DFT results

Within r2SCAN+rVV10, the (112) face of indium tin antimonide InSn2Sb (I-42d) (outermost layer 2 Sn, subsurface InSb) is found to have an electron work function of 4.29 eV.